{"compound": "iron(II) carbonate (FeCO₃)", "space_group": "C2/c, monoclinic", "system": "at T = 600 K", "method": "r2SCAN+U", "cubic anharmonic force as a percentage of the harmonic force at classical thermal displacements": 18, "percentage contribution of four-phonon processes to the scattering of heat-carrying phonons": 16, "off-diagonal contribution to lattice thermal conductivity in percent": 15}